With r²SCAN, we obtain for Ta5W2Fe6 (space group No. 166) a shear modulus of 106 GPa and an elastic modulus (E) of 272 GPa. With HSE, we obtain for Cs3YAc2S6 (space group No. 12) a calculated Eg (direct) of 3.54 eV, a calculated fundamental gap including spin–orbit effects of 3.34 eV and a calculated direct band gap with SOC of 3.44 eV.